First-principles data

We ran DFT (PBEsol) on Nb$_4$Si$_4$BiSb$_3$ in I4mm and found that its cell volume (24 atoms) is 436.4 Å³ and its volume per atom is 18.18 Å³.

When chalcopyrite CuInTe$_2$ is calculated with DFT (r2SCAN), the unit cell volume is 485.0 Å³ and the number of formula units Z is 4.

When Ta$_2$ZrGe$_6$ in C222 is calculated with hybrid DFT (HSE06), the unit cell volume is 297.1 Å³, the number of atoms in the cell is 18 and the volume per atom is 16.50 Å³.

When Zr$_3$S$_2$Se$_2$Te$_2$ in P3m1 is calculated with r2SCAN+D3(BJ) (remark: doubtful), the unit cell volume is 236.8 Å³, the number of atoms in the cell is 9 and the volume per atom is 26.31 Å³.

We ran PET-OMat-S (machine-learned potential) on Nd$_2$O$_2$S in P$\bar{3}$m1 and found that its unit cell volume is 93.93 Å³ and its number of atoms in the cell is 5.

When BaHf(BO$_3$)$_2$ in R$\bar{3}$ is calculated with r2SCAN+rVV10, the cell volume (hexagonal axes, 30 atoms) is 384.6 Å³.

We ran PET-MAD-S 1.6 (machine-learned potential) on GaAl$_2$BN$_4$ in P3m1 and found that its cell volume (Z = 1) is 76.41 Å³ and its volume per atom is 9.551 Å³.

When LaY$_2$Fe$_3$Si$_6$ in C2/m is calculated with DFT (r2SCAN), the volume of the unit cell (24 atoms) is 405.1 Å³.

We ran DFT (r2SCAN) on tetragonal Zn$_2$TiO$_4$ and found that its unit cell volume is 302.1 Å³, its number of formula units Z is 4 and its volume per atom is 10.79 Å³.

We ran DFT (PBEsol) on WMnRuAl in F$\bar{4}$3m and found that its cell volume V is 211.2 Å³ and its number of formula units Z is 4.

When La$_2$ScInO$_6$ in Fm$\bar{3}$m is calculated with DFT (PBE), the cell volume (Z = 4) is 561.2 Å³.

When MgBePH in P3m1 is calculated with DFT (r2SCAN), the unit cell volume (4 atoms) is 48.42 Å³ and the volume per atom is 12.11 Å³.

When ZrNiGe2Si2 in F222 is calculated with DFT (PBE), the conventional cell volume is 380.9 Å³ and the number of formula units Z is 4.

We ran DFT (LDA) on Hf$_2$Si in I4/mcm and found that its unit-cell volume is 213.2 Å³ and its number of formula units Z is 4.

When Fr$_2$MgF$_4$ in I4/mmm is calculated with DFT (r2SCAN), the unit cell volume (Z = 2) is 273.6 Å³.

We ran DFT (r2SCAN) on CuGeAsSe in R3m and found that its unit-cell volume (hexagonal axes) is 260.9 Å³, its number of formula units Z is 3 and its volume per atom is 21.74 Å³.

When Ag1 As2 Cu1 Se2 in Pmn21 is calculated with r2SCAN+D4, the unit cell volume (Z = 2) is 276.7 Å³.

We ran DFT (r2SCAN) on WMo$_2$N$_6$ in P3m1 and found that its unit cell volume is 85.23 Å³, its number of formula units Z is 1 and its volume per atom is 9.470 Å³.

We ran DFT (r2SCAN) on La$_2$AsO$_2$ in P$\bar{3}$m1 and found that its unit cell volume is 106.3 Å³ and its number of atoms in the cell is 5.

We ran DFT (r2SCAN) on Hf$_2$TiVO$_8$ in Imm2 and found that its unit cell volume (Z = 2) is 270.7 Å³ and its volume per atom is 11.28 Å³.

We ran DFT (r2SCAN) on GeO$_2$ in Cm and found that its volume of the unit cell (Z = 50) is 1436 Å³ and its volume per atom is 9.570 Å³.

When Co$_2$PdNi$_2$ in I4/mmm is calculated with EAM (force field), the unit cell volume (10 atoms) is 118.8 Å³ and the volume per atom is 11.88 Å³.

When AsI$_3$ in R$\bar{3}$ is calculated with DFT (r2SCAN), the volume of the conventional unit cell (hexagonal axes) is 1026 Å³ and the number of atoms in the cell is 24.

We ran DFT (r2SCAN) on Sc6Mn3AlGa2C3 in C2/m and found that its unit-cell volume is 455.0 Å³ and its number of formula units Z is 2.

We ran MACE-MPA-0+D3(BJ) (machine-learned potential) on Y$_2$GeSiO$_7$ in Cm and found that its conventional cell volume is 302.1 Å³, its number of atoms in the cell is 22 and its volume per atom is 13.73 Å³.

We ran PBE+D3 on diamond-cubic Ge in Fd-3m and found that its conventional cell volume is 185.2 Å³, its number of atoms in the cell is 8 and its volume per atom is 23.15 Å³.

When Sc$_5$Fe$_4$Cu in P4/mmm is calculated with DFT (PBEsol), the cell volume (10 atoms) is 150.6 Å³ and the volume per atom is 15.06 Å³.

When AlAs in Pa$\bar{3}$ is calculated with LAK, the unit cell volume (Z = 8) is 350.0 Å³.

We ran PBE0+SOC on Cd$_2$AlBiO$_6$ in R3 and found that its cell volume V (hexagonal axes) is 348.4 Å³ and its number of atoms in the cell is 30.

We ran hybrid DFT (HSE06) on InAl$_2$Sb$_3$ in Cc and found that its cell volume (Z = 4) is 745.7 Å³ and its volume per atom is 31.07 Å³.

We ran PET-OMat-S (machine-learned potential) on SnSi7 in Amm2 and found that its unit cell volume is 353.3 Å³ and its number of formula units Z is 2.

When PbCrO4 in I41/a is calculated with DFT (PBEsol), the volume of the conventional unit cell is 329.8 Å³ and the number of atoms in the cell is 24.